## ZnxPb1−xTe (x = 0.743) in F-43m, cubic, random-alloy phase
r2SCAN+rVV10 results
remark: The cell didn't keep the structure that is given, since its atoms moved up to 1.6 Å from their sites and it was strained by 7%, so its values are those of a distorted form
atomic volume: 30.5 A^3/atom

## Nb2MnRh9 in P4/mmm, tetragonal
r2SCAN results
spontaneous magnetization: 0.24 T
Fermi-level spin polarization: 24 %

## CuInSiTe3Se in P1
r2SCAN results
lowest optical-branch frequency at the BZ center (negative for an imaginary mode): 57.14 cm⁻¹

## Y2Fe2Rh2IrB4 in Fmmm, orthorhombic
r2SCAN results
heat of formation: -0.60 eV/atom

## MnNi2 in P21/m
SevenNet-0 (machine-learned potential) results
heat of formation: -0.10 eV/atom

## Mg2HfTa3N6 in C2/m, monoclinic
r2SCAN results
hafnium 5d density of states at the Fermi energy per eV per hafnium atom: 0.21
tantalum 5d density of states at the Fermi energy per eV per tantalum atom: 0.67
nitrogen 2p density of states at the Fermi energy per eV per nitrogen atom: 0.11

## La3Rh7B2 in I4/mmm
r2SCAN results
heat of formation: -0.67 eV/atom

## R-3m Pt3Te4(0001) on Fd-3m LuRh2(111)
r2SCAN+rVV10 results
interfacial work of separation: 2.24 J/m²
d_min (film–substrate): 2.49 Å
work function difference (film minus the substrate): 0.91 eV

## ordered AgGaTe1.5S0.5 in C2, monoclinic
r2SCAN + SOC results
remark: The undoped crystal's own electrons and holes change the coefficient by 10 μV/K or more up to 10¹⁸ per cm³ at 900 K, and the second set's often at heavier doping and lower temperature too. Those values hang on the gap, and on giving electrons and holes the same relaxation time. r2SCAN usually makes a gap too narrow. HSE06 gives these bands a gap of 1.32 eV
intrinsic S at T = 600 K (DOS scattering model): -723 μV/K
intrinsic S at T = 900 K (DOS scattering model): -482 μV/K

## YSc3Zr2N6 in C2/m, monoclinic
r2SCAN results
yttrium 4d density of states at the Fermi energy per eV per yttrium atom: 0.19
scandium 3d density of states at the Fermi energy per eV per scandium atom: 0.27
zirconium 4d density of states at the Fermi energy per eV per zirconium atom: 0.44
nitrogen 2p density of states at the Fermi energy per eV per nitrogen atom: 0.070

## C18H16BrNO4 in P21
r2SCAN+rVV10 results
mean atoms-in-molecules (AIM) basin volume for C: 9.7 Å³
mean atoms-in-molecules (AIM) basin volume for H: 6.2 Å³
mean atoms-in-molecules (AIM) basin volume for O: 16.8 Å³
mean atoms-in-molecules (AIM) basin volume for N: 11.1 Å³
mean atoms-in-molecules (AIM) basin volume for Br: 34.6 Å³

## AgGaTe2 (110) (I-42d)/SrO (100) (Fm-3m) heterostructure
r2SCAN+rVV10 with HSE06 band edges results
valence band offset ΔEv (positive if lower in the substrate): 1.84 eV
conduction band offset ΔEc (positive if lower in the substrate): -1.87 eV